Simulation summary

At the DFT-r2SCAN level, Np-237 Mossbauer data on CsNpBr6 [R-3m, rhombohedral] shows a Np isomer shift δ (vs. NpAl2) of -18 mm/s.
According to r²SCAN+rVV10, Np-237 Mossbauer data on RbNpBr6 [C2/m, monoclinic] has a Np isomer shift δ (vs. NpAl2) of -19 mm/s.